Calculations on tetragonal GaNi₅Te₂ (I4/mmm) with r2SCAN+rVV10 yield a σ_abs/V for a small spherical nanoparticle in water at λ = 400–700 nm of 22 μm²/μm³ and a σ_abs/V for a small spherical nanoparticle in water at λ = 700–1350 nm of 3.6 μm²/μm³.
With DFT-r2SCAN, we obtain for tetragonal PdLi₂H₂ (I4/mmm) a σ_abs/V for a small spherical nanoparticle in water at λ = 400–700 nm of 42 μm²/μm³ and a σ_abs/V for a small spherical nanoparticle in water at λ = 700–1350 nm of 3.3 μm²/μm³.
Calculations on tetragonal ZnRuGe₄ (I4/mcm) with DFT-r2SCAN yield a σ_abs/V for a small spherical nanoparticle in water at λ = 400–700 nm of 7.7 μm²/μm³ and a σ_abs/V for a small spherical nanoparticle in water at λ = 700–1350 nm of 1.7 μm²/μm³.
Calculations on HfNb2Mn (Immm) with DFT-r2SCAN yield a σ_abs/V for a small spherical nanoparticle in water at λ = 400–700 nm of 9.0 μm²/μm³ and a σ_abs/V for a small spherical nanoparticle in water at λ = 700–1350 nm of 4.1 μm²/μm³.